Computed values

Within DFT (r2SCAN), Ir1 Sr2 Zn3 (Fmmm) is found to have a conventional cell volume (Z = 8) of 1151 Å³.
chernovite-(Y) (YAsO₄) was studied in DFT (PBE), where its cell volume V (Z = 4) equals 323.0 Å³ and its volume per atom equals 13.46 Å³.